Simulation summary

Within DFT (r2SCAN), TlCo₄S₄ [I4/m] is found to have a total magnetic moment per formula unit of 0.00 μB.
GdCr2Si2 [I4/mmm] was studied in mBEEF (remark: another spin order may be lower), where its net moment equals 12.91 μB/formula unit.
Within DFT (r2SCAN), Y₁₆Hf₁₅SbO₅₆ [R3̄m] is found to have a total magnetic moment per formula unit of 0.00 μB.
KCr(SO4)2 [P-3] was studied in r2SCAN+U, where its magnetic moment equals 3.0 μB/formula unit.
Sr₃RuSb₃ [P1] was studied in r2SCAN+rVV10, where its net moment equals 0.00 μB/formula unit.
Within DFT (PBEsol), LaPtGe [I4₁md] is found to have a total spin moment per formula unit of 0.00 μB.
Within r2SCAN+rVV10, BiCdO₂Cl [P4mm] is found to have a magnetic moment of 0.00 μB per formula unit.
Within optB86b-vdW, magnetite (Fe3O4) [Fd-3m] is found to have a total spin moment of 4.00 μB per formula unit.
Ni₂Zr(CN₂)N₂ [C2/m] was studied in r2SCAN+rVV10 (remark: the magnetic order is undecided), where its total magnetic moment equals 0.00 μB per formula unit.
RbNaSiO3 [Aea2] was studied in DFT (r2SCAN), where its magnetic moment equals 0.00 μB per formula unit.
Co₂AgAl₂ [R3̄m] was studied in DFT (PBEsol) (remark: doubtful; another spin order may be lower), where its net moment per formula unit equals 2.42 μB.
Within DFT (PBE), Rb₄Au₇Sn₂ [R3̄m] is found to have a magnetic moment of 0.00 μB per formula unit.
Within PBE+U, LiMnFeO3 [C222] is found to have a net magnetic moment of 0.00 μB per formula unit.
CrSnF₇ [P2₁/c] was studied in r2SCAN+U+rVV10 (remark: the magnetic order is undecided), where its magnetic moment equals 3.00 μB/formula unit.
Within r2SCAN+rVV10, β-trimagnesium diarsenide [P3̄m1] is found to have a net magnetic moment of 0.00 μB per formula unit.
NaCr₂S₄ [P2/m] was studied in DFT (PBEsol), where its magnetic moment per formula unit equals 5.01 μB.
Within DFT (PBEsol), NpIr₂ [R3̄m] is found to have a total magnetic moment per formula unit of 0.00 μB.
stannite Ag₂CdGeSe₄ [I4̄2m] was studied in r2SCAN+rVV10, where its total magnetization per formula unit equals 0.00 Bohr magnetons.
Y₅Sb₄S [C2/m] was studied in DFT (r2SCAN), where its total spin moment per formula unit equals 0.00 μB.
Within DFT (r2SCAN), mu-phase W₆Co₇ (remark: the magnetic order is undecided) is found to have a net moment of 5.93 μB/formula unit.
Within r2SCAN+rVV10, CsRb₂TaTe₅ [P2₁] is found to have a magnetic moment of 0.00 μB per formula unit.
TlCu2S2 [I4/mmm] was studied in r2SCAN+rVV10, where its total magnetic moment equals 0.00 μB per formula unit.
Within DFT (r2SCAN), MnFe₁₄Ge [Cmmm] is found to have a net magnetic moment of 39.4 μB per formula unit.
Ta3Ti2CN4 [P3m1] was studied in DFT-LDA, where its total magnetic moment equals 0.00 μB per formula unit.
ScOsO₄ [I4₁md] was studied in hybrid DFT (HSE06), where its net magnetic moment equals 0.00 μB/formula unit.
Within LDA (VWN), Sr₂CeWS₆ [P4/mmm] (remark: doubtful) is found to have a net moment of 0.00 μB/formula unit.
Ag₂RuBr₆ [Fm3̄m] was studied in DFT (PBEsol) (remark: not the ground state), where its magnetic moment equals 1.89 μB/formula unit.
KEuAsO₄ [P2₁/m] was studied in DFT (r2SCAN), where its net moment equals 7.0 μB/formula unit.
Within DFT (r2SCAN), Sm₃Co₂Ge₃ [Cmcm] (remark: 4f moments left out) is found to have a total spin moment of 0.00 μB per formula unit.
AlGe₅Bi₂ [R3̄m] was studied in r2SCAN+rVV10, where its magnetic moment per formula unit equals 0.00 μB.
Within hybrid DFT (HSE06), Li₂CuTaSe₄ [P4̄2m] is found to have a net moment per formula unit of 0.00 μB.
Within DFT (r2SCAN), CaNd₆N₇ [R3̄] (remark: 4f moments left out; the magnetic order is undecided) is found to have a net magnetic moment of 0.47 μB per formula unit.